DFT results

TaWMn4 (space group P-3m1) by DFT (r2SCAN) => 5d orbital population per Ta atom (occupied states) 4.2, tantalum 5d band centre (filled states only, Fermi level at zero) -2.31 eV, 5d orbital population per W atom (occupied states) 5.1, tungsten 5d band centre (filled states only, Fermi level at zero) -2.39 eV, 3d orbital population per Mn atom (occupied states) 5.7, manganese 3d band centre (filled states only, Fermi level at zero) -2.84 eV
Rb₃U₃Ge₂O₁₃ (space group P6̄2c) by r²SCAN+U => 4s orbital population per Ge atom (occupied states) 0.5, germanium 4s band centre (filled states only, valence band top at zero) -8.20 eV, 4p orbital population per Ge atom (occupied states) 1.0, germanium 4p band centre (filled states only, valence band top at zero) -5.09 eV, 2p orbital population per O atom (occupied states) 4.8, oxygen 2p band centre (filled states only, valence band top at zero) -2.95 eV
Am₅V₂O₁₂ (space group C2/m) by r²SCAN+U => 2p orbital population per O atom (occupied states) 4.8, oxygen 2p band centre (filled states only, Fermi level at zero) -4.13 eV
Sr₂Ir₃PtGe₄ (space group P4̄m2) by DFT (r2SCAN) => 4p orbital population per Ge atom (occupied states) 2.9, germanium 4p band centre (filled states only, Fermi level at zero) -3.94 eV
gamma-NaFeO₂ by r²SCAN+U => 3d orbital population per Fe atom (occupied states) 5.7, iron 3d band centre (filled states only, valence band top at zero) -4.61 eV, 2p orbital population per O atom (occupied states) 5.2, oxygen 2p band centre (filled states only, valence band top at zero) -2.08 eV
MgPtTeO₆ (space group P4₂nm) by DFT (r2SCAN) => 5d orbital population per Pt atom (occupied states) 7.6, platinum 5d band centre (filled states only, valence band top at zero) -3.83 eV, 5s orbital population per Te atom (occupied states) 0.7, tellurium 5s band centre (filled states only, valence band top at zero) -10.74 eV, 5p orbital population per Te atom (occupied states) 1.3, tellurium 5p band centre (filled states only, valence band top at zero) -6.54 eV
MgGaSn (space group I4mm) by DFT (r2SCAN) => 5p orbital population per Sn atom (occupied states) 2.7, tin 5p band centre (filled states only, Fermi level at zero) -3.40 eV
La₃Rh₃Sn (space group Cmcm) by DFT (r2SCAN) => 5s orbital population per Sn atom (occupied states) 1.3, tin 5s band centre (filled states only, Fermi level at zero) -7.87 eV, 5p orbital population per Sn atom (occupied states) 2.7, tin 5p band centre (filled states only, Fermi level at zero) -2.67 eV
Zr5In3Ga (space group P63/mcm) by DFT (r2SCAN) => 4s orbital population per Ga atom (occupied states) 1.1, gallium 4s band centre (filled states only, Fermi level at zero) -6.42 eV, 4p orbital population per Ga atom (occupied states) 2.2, gallium 4p band centre (filled states only, Fermi level at zero) -2.43 eV
Nb14RhZn (space group Cmmm) by DFT (r2SCAN) => 4d orbital population per Nb atom (occupied states) 4.3, niobium 4d band centre (filled states only, Fermi level at zero) -1.79 eV, 4d orbital population per Rh atom (occupied states) 8.1, rhodium 4d band centre (filled states only, Fermi level at zero) -3.29 eV, 3d orbital population per Zn atom (occupied states) 9.9, zinc 3d band centre (filled states only, Fermi level at zero) -7.23 eV
Mn₂Pd₆Sn (space group P1̄) by DFT (r2SCAN) => 3d orbital population per Mn atom (occupied states) 5.4, manganese 3d band centre (filled states only, Fermi level at zero) -3.31 eV, 4d orbital population per Pd atom (occupied states) 9.4, palladium 4d band centre (filled states only, Fermi level at zero) -2.87 eV, 5s orbital population per Sn atom (occupied states) 1.3, tin 5s band centre (filled states only, Fermi level at zero) -8.34 eV
Y₂In₂SeS₃ (space group P3m1) by r²SCAN+rVV10 => 4d orbital population per Y atom (occupied states) 1.8, 5s orbital population per In atom (occupied states) 1.8, indium 5s band centre (filled states only, valence band top at zero) -3.42 eV, 5p orbital population per In atom (occupied states) 0.9, 4p orbital population per Se atom (occupied states) 4.6, selenium 4p band centre (filled states only, valence band top at zero) -2.88 eV